First-principles data

1. Ga2S2Te (space group I4_1md): DFT-r2SCAN volume of the unit cell (Z = 4) 519.5 Å³, volume per atom 25.97 Å³
2. S2Se4Ta2Ti (space group P3m1): vdW-DF3-opt1 volume of the unit cell (Z = 1) 191.9 Å³, volume per atom 21.32 Å³
3. WMoC (space group P213): DFT-PBE cell volume V 148.4 Å³, number of atoms in the cell 12
4. Ge2Hf2Ir (space group C2/m): DFT-r2SCAN unit cell volume 353.0 Å³, number of formula units Z 4
5. FeSb2O6 (space group P-31m): r²SCAN+U volume of the conventional unit cell 107.0 Å³, number of atoms in the cell 9, volume per atom 11.89 Å³
6. Ba2NiO5Pd (space group C2/c): r²SCAN+U cell volume V 1115 Å³, number of formula units Z 8
7. NaBaTiBiO6 (space group F-43m): SevenNet-0 (machine-learned potential) conventional cell volume (Z = 4) 554.8 Å³, volume per atom 13.87 Å³
8. CoPTh (space group Pnma): DFT-r2SCAN volume of the conventional unit cell (12 atoms) 218.5 Å³, volume per atom 18.21 Å³
9. BrMgO6Tl (space group P-31c): DFT-r2SCAN volume of the unit cell (Z = 2) 207.1 Å³, volume per atom 11.51 Å³
10. Cd2Hg3S5 (space group R3m): PET-MAD-S 1.6+D3(BJ) (machine-learned potential) unit-cell volume (hexagonal axes) 763.0 Å³, number of atoms in the cell 30
11. Pb4S5Sr (space group Immm): PET-OMat-S (machine-learned potential) unit cell volume 546.1 Å³, number of formula units Z 2
12. As2B3O12P (space group C2): DFT-r2SCAN conventional cell volume (Z = 2) 363.2 Å³
13. CuLi3Mg4 (space group P4/mmm): DFT-r2SCAN unit cell volume 149.8 Å³, number of formula units Z 1, volume per atom 18.72 Å³
14. AuCl6CuTl2 (space group I4/mmm): r²SCAN+rVV10 volume of the conventional unit cell 495.6 Å³, number of formula units Z 2, volume per atom 24.78 Å³
15. trihafnium tetranitride (Hf3N4) (space group C2/m): DFT-PBEsol unit cell volume 179.9 Å³, number of atoms in the cell 14, volume per atom 12.85 Å³
16. HfSe6VZr (space group R3): DFT (LDA) unit cell volume (hexagonal axes) 580.8 Å³, number of atoms in the cell 27, volume per atom 21.51 Å³